Simulation summary

monoclinic Hf5O2N5 (C2/m, No. 12) by DFT (LDA) => total magnetic moment 0.00 μB/formula unit